r²SCAN gives the (20-21) surface of Sr3CrS5 (space group P63/mcm) (remark: perhaps lowered by a distortion) an E_surf of 0.63 J/m^2.
r²SCAN predicts that tetragonal Sr-Y-Ga compound SrY₂Ga₂ (space group P4/mbm) has a resistivity × MFP, worst axis of 78.8 ×10⁻¹⁶ Ω m².
HSE predicts that orthorhombic magnesium antimonide (MgSb) (space group Pbca) has a calculated smallest direct gap of 1.61 eV, a calculated E_g (with SOC) of 1.28 eV and a calculated smallest same-k valence-to-conduction gap with SOC of 1.54 eV.
LAK gives NbMoCo6 (space group P-6m2) a density of states within about 0.2 eV of the Fermi energy of 0.885 states/eV per atom.
r²SCAN+SOC predicts that n-type conduction in orthorhombic strontium magnesium bismuth antimonide (Sr₂MgBiSb) (space group Cmc2₁) (remark: The undoped crystal's own electrons and holes change the coefficient by 10 μV/K or more up to 10¹⁸ per cm³ at 900 K, and the second set's often at heavier doping and lower temperature too. Those values hang on the gap, and on giving electrons and holes the same relaxation time. r2SCAN usually makes a gap too narrow. HSE06 gives these bands a gap of 0.88 eV) has a Seebeck coefficient at 900 K and a carrier concentration of 1e+18 cm⁻³ of -425 μV/K, a Seebeck coefficient at 900 K and a carrier concentration of 1e+19 cm⁻³ of -338 μV/K, a Seebeck coefficient at 900 K and a carrier concentration of 1e+20 cm⁻³ of -164 μV/K and a Seebeck coefficient at 900 K and a carrier concentration of 1e+21 cm⁻³ of -75 μV/K.
r²SCAN predicts that monoclinic copper vanadium oxide (Cu₃V₂O₈) (space group P2₁/c) has a root-mean-square displacement of Cu along one axis at 0 K of 0.043 Å, a root-mean-square displacement of V along one axis at 0 K of 0.038 Å and a root-mean-square displacement of O along one axis at 0 K of 0.059 Å.
MACE-MPA-0 (machine-learned potential) gives rhombohedral PtSn₃S₇Te (space group R3m) (+1% uniaxial strain along [0001]) a volume per atom of 24.9 A^3/atom.
r²SCAN+rVV10 gives amorphous Ta73La27 oxide (remark: a learned potential made the glass) a phonon heat capacity C_v(500 K) in the harmonic approximation of 0.349 J/g·K and a phonon heat capacity C_v(600 K) in the harmonic approximation of 0.360 J/g·K.
r²SCAN gives orthorhombic Sr-Ca-Pd-Cu compound SrCaPdCu (space group Amm2) a ⟨q_Bader⟩(Sr) of 1.27 e, a ⟨q_Bader⟩(Ca) of 1.32 e, a ⟨q_Bader⟩(Pd) of -1.55 e and a ⟨q_Bader⟩(Cu) of -1.04 e.
PET-OMat-S (machine-learned potential) predicts that tetragonal Co-Ni compound CoNi₃ (space group P4/nmm) has a C44 of 131.5 GPa, a ν_VRH of 0.290, a speed of sound (longitudinal, polycrystalline) of 5.940 km/s, a transverse acoustic velocity v_T in polycrystalline form of 3.232 km/s and a Debye temperature (elastic) of 486.0 K.
r²SCAN+rVV10 with HSE06 band edges predicts that P in an interstitial position (Pᵢ) in 2H-WS₂ (space group P6₃/mmc) (in the growth that favours it most) has an energy of formation for net charge +1 with the electron chemical potential at the VBM of 3.95 eV, an energy of formation for net charge 0 with the electron chemical potential at the VBM of 3.73 eV and an energy of formation for net charge -1 with the electron chemical potential at the VBM of 3.83 eV.
r²SCAN+U gives orthorhombic Am₂CrSbO₇ (space group Imma) a hole effective mass along b of 1.2 mₑ, a hole effective mass along the c axis of 4.7 mₑ and a hole eff. mass (a direction) of 9.2 mₑ.
r²SCAN+SOC gives W2MoS6 (space group P3m1) (remark: The undoped crystal's own electrons and holes change the coefficient by 10 μV/K or more up to 10¹⁸ per cm³ at 900 K, and the second set's often at heavier doping and lower temperature too. Those values hang on the gap, and on giving electrons and holes the same relaxation time. r2SCAN usually makes a gap too narrow. HSE06 gives these bands a gap of 1.35 eV) a S_undoped(600 K) with DOS scattering of 268 μV/K and a S_undoped(900 K) with DOS scattering of 300 μV/K.
r²SCAN predicts that monoclinic Hf-V-Mn compound Hf₃VMn₈ (space group Cm) has a plasma energy ħω_p of 1.95 eV, an rms electron group velocity at E_F of 1.92 ×10⁵ m/s, a figure of merit ρ_0λ of 26.6 ×10⁻¹⁶ Ω m², a lowest Drude plasma frequency of 1.62 eV, a largest principal value of ω_p of 2.23 eV and a ρ_0λ along the best axis of 20.7 ×10⁻¹⁶ Ω m².
r²SCAN+rVV10 gives fluorite-type SnO2 (space group Fm-3m) a formation energy per atom of -1.69 eV/atom. Experiment gives SnO2 (tetragonal, P42/mnm) a formation enthalpy of -580.7 kJ/mol (298 K).
r²SCAN gives orthorhombic potassium lithium copper bromide (KLiCu₂Br₄) (space group I222) a direction-averaged hole mass m_h (harmonic mean) of 1.159 mₑ.
r²SCAN+rVV10 predicts that monoclinic Sn₃HgSbP (space group P2₁/m) has an antimony electric field gradient (V_zz) of 1.17 ×10²¹ V/m², a size of the Sb NMR quadrupolar coupling C_Q of 15.3 MHz, a highest pure quadrupole resonance frequency of antimony of 4.58 MHz, a phosphorus electric field gradient (V_zz) of 1.33 ×10²¹ V/m² and an EFG asymmetry parameter η at the P site of 0.63.
r²SCAN+rVV10 gives triclinic (C₆H₈N₂)(C₆Br₂F₄) (space group P1̄) an elastic modulus c44 of 11.2 GPa, an elastic modulus c55 of 9.9 GPa, an elastic modulus c66 of 11.8 GPa, an elastic modulus c14 of 1.1 GPa, an elastic modulus c15 of 1.2 GPa and an elastic modulus c16 of 1.8 GPa.
r²SCAN predicts that AgZnVO4 (space group I-4) has an electron Fröhlich coupling constant of 3.06, an electron polaron binding energy E_p of 150 meV, an electron polaron mass of 3.0 mₑ and a mean energy of the longitudinal polar phonons of 47 meV.
r²SCAN predicts that tetragonal Hf-Mn compound Hf₂Mn (space group I4/mmm) has a Debye temperature (elastic) of 257.3 K.
r²SCAN gives Na6CoS4 (space group P63mc) a hull distance of 0.0 meV/atom, an atomisation energy per atom of 3.24 eV/atom and a ρ of 2.32 g/cm³.
r²SCAN+rVV10 predicts that tetragonal Au₂BaSiTe₄ (space group I4̄2m) has a bare intraband plasma frequency ħω_p of 1.51 eV, a lowest unscreened intraband plasma energy over electric-field directions of 0.93 eV, a lowest bulk plasmon energy of 12.89 eV, an onset of interband transitions of 0.53 eV, a total solar absorptance of an opaque surface of 64 % and a visible light transmittance of a 10 nm film of 34 %.
r²SCAN predicts that Ca2AgWO6 (space group P21/c) (remark: elastically unstable) has an elastic modulus c44 of 68.0 GPa, an elastic modulus c55 of 56.0 GPa, an elastic modulus c66 of -66.3 GPa, an elastic modulus c15 of 3.2 GPa, an elastic modulus c25 of -5.4 GPa and an elastic modulus c35 of 28.6 GPa.
r²SCAN gives a neutral vacant Au site (Va_Au) (next to 4 In and 4 Sn) in tetragonal Au-In-Sn compound Au₃In₄Sn₂ (space group I4̄m2) (45-atom cell, from the pure elements) (remark: doubtful) a formation energy of 0.96 eV.
r²SCAN predicts that the As–In complex (As_Ge–In_Ge) in diamond-cubic Ge has a complex binding energy ((As_Ge–In_Ge)[0] formed from As_Ge[+] + In_Ge[-], positive means attraction) of 0.61 eV.
r²SCAN gives monoclinic Sc₃AsTe₂ (space group C2/c) a ⟨q_Bader⟩(Sc) of 1.57 e, a ⟨q_Bader⟩(As) of -1.93 e and a ⟨q_Bader⟩(Te) of -1.39 e.
r²SCAN+rVV10 with HSE06 band edges gives the NbSe₂/1L SnSe₂ junction (remark: this method failed a lab check: a barrier's change between two contacts, against spectra) a Schottky barrier to the conduction band of 0.623 eV and a Schottky barrier to the valence band of 0.812 eV.
HSE predicts that C54-TiSi₂(111) contact on Si(001) with S_Si at the interface (1.12×10¹⁴ per cm²) (remark: a lone dopant may differ; an idealized interface; the same calculation in r2SCAN failed its lab check) has a site energy w.r.t. the main interface site (substitutional, bulk-like Si) of 1.81 eV, an energy change on moving the impurity from the main interface site to a substitutional site in the third atomic layer of Si of 0.57 eV, an energy with respect to the main interfacial site when replacing Si in the first atomic layer of silicon of 0.11 eV, a substitutional impurity energy on the Si site in the second atomic layer of C54-TiSi₂, relative to the main interface site of 0.00 eV and an energy difference between X_Si in bulk TiSi₂ (C54) and the impurity at the main interface site (bulk minus interface) of 0.60 eV.
r²SCAN+rVV10 predicts that monoclinic rubidium titanium selenide (Rb₂Ti₂Se₅) (space group C2/c) has a hull distance of 31 meV/atom, an atomisation energy per atom of 4.16 eV/atom and a ρ of 4.30 g/cm³.
GGA-PBEsol gives CdHg4Se5 (space group I-4m2) a minimum optical phonon frequency ω_min at the Γ point (imaginary modes negative) of 19.60 cm-1, an orientation-averaged phonon thermal conductivity at room temperature of 1.012 W/(m K) and a Tr(κ_L)/3 at room temperature with zero isotopic mass variance of 1.015 W/(m K).
r²SCAN predicts that the N–H complex (N_O–Hᵢ) in bixbyite Sc₂O₃ (remark: N_O–H_i(+5) may not be converged) has a (3+/5+) level relative to the valence band maximum of 0.29 eV.
PBEsol+U gives CuRuTeO6 (space group C2/c) a static dielectric constant of 15.1.